According to r²SCAN+rVV10, the (001) surface of PdSb2F14 [P-1] has a surface IE (semilocal DFT) of 9.69 eV and a surface χ (semilocal DFT) of 9.09 eV.
According to r²SCAN+rVV10, the (111) facet of CdGa2S2Se2 [Fmm2] has a surface IE (semilocal DFT) of 6.04 eV and a surface χ (semilocal DFT) of 4.57 eV.
According to r²SCAN+rVV10, the (100) facet of AgGaS4Sn [I-4] has a surface IE (semilocal DFT) of 6.64 eV and a surface χ (semilocal DFT) of 4.72 eV.
According to r²SCAN+rVV10, the (0001) surface of SrCd2Br6 [R-3] (against: CdTe) has a surface IE (semilocal DFT) of 7.59 eV and a surface χ (semilocal DFT) of 4.02 eV.